[DFT (r2SCAN)] LaY3Pd2 (No. 26): mean Bader charge on lanthanum atoms = 1.02 e, mean Bader charge on yttrium atoms = 1.38 e, mean Bader charge on palladium atoms = -2.58 e
[r²SCAN+U] Cs2CuF4 (No. 64): mean Bader charge on cesium atoms = 0.91 e, mean Bader charge on copper atoms = 1.38 e, mean Bader charge on fluorine atoms = -0.80 e
[DFT (r2SCAN)] CaScRh4 (F-43m): mean Bader charge on calcium atoms = 1.32 e, mean Bader charge on scandium atoms = 1.63 e, mean Bader charge on rhodium atoms = -0.74 e
[r²SCAN+rVV10] Cs4InSbBr12 (No. 123): mean Bader charge on cesium atoms = 0.85 e, mean Bader charge on indium atoms = 1.52 e, mean Bader charge on antimony atoms = 1.80 e, mean Bader charge on bromine atoms = -0.56 e
[DFT (r2SCAN)] NbVW4 (P4/mmm): mean Bader charge on niobium atoms = 0.70 e, mean Bader charge on vanadium atoms = 0.79 e, mean Bader charge on tungsten atoms = -0.37 e
[DFT (r2SCAN)] Ac2PtN2 (No. 139): mean Bader charge on platinum atoms = -0.53 e, mean Bader charge on actinium atoms = 1.93 e, mean Bader charge on nitrogen atoms = -1.66 e
[DFT (r2SCAN)] BiScO3 (R3m): mean Bader charge on bismuth atoms = 1.85 e, mean Bader charge on scandium atoms = 2.10 e, mean Bader charge on oxygen atoms = -1.32 e
[r²SCAN+U] Cu2InF6 (No. 58): mean Bader charge on copper atoms = 1.15 e, mean Bader charge on indium atoms = 2.19 e, mean Bader charge on fluorine atoms = -0.75 e
[r²SCAN+rVV10] Rb2BaCdSb2 (Pmc21): mean Bader charge on rubidium atoms = 0.70 e, mean Bader charge on barium atoms = 1.28 e, mean Bader charge on cadmium atoms = 0.16 e, mean Bader charge on antimony atoms = -1.42 e
[DFT (r2SCAN)] ZnGa4Sn (P6/mmm): mean Bader charge on zinc atoms = 0.17 e, mean Bader charge on gallium atoms = -0.10 e, mean Bader charge on tin atoms = 0.23 e
[DFT (r2SCAN)] La2PtAg (No. 123): mean Bader charge on lanthanum atoms = 1.42 e, mean Bader charge on platinum atoms = -1.72 e, mean Bader charge on silver atoms = -1.13 e
[DFT (r2SCAN)] Ca2MgSn9 (P4/mmm): mean Bader charge on calcium atoms = 1.33 e, mean Bader charge on magnesium atoms = 1.52 e, mean Bader charge on tin atoms = -0.47 e
[DFT (r2SCAN)] Ba2MgNiIn6 (No. 166): mean Bader charge on barium atoms = 1.21 e, mean Bader charge on magnesium atoms = 1.38 e, mean Bader charge on nickel atoms = -0.54 e, mean Bader charge on indium atoms = -0.54 e
[DFT (r2SCAN)] CaMg2N2 (P-3m1): mean Bader charge on calcium atoms = 1.43 e, mean Bader charge on magnesium atoms = 1.64 e, mean Bader charge on nitrogen atoms = -2.36 e
[DFT (r2SCAN)] Zr3Cu9Al2 (No. 71): mean Bader charge on zirconium atoms = 1.61 e, mean Bader charge on copper atoms = -0.84 e, mean Bader charge on aluminum atoms = 1.34 e
[DFT (r2SCAN)] UOs3B2 (No. 191): mean Bader charge on uranium atoms = 1.47 e, mean Bader charge on osmium atoms = -0.34 e, mean Bader charge on boron atoms = -0.23 e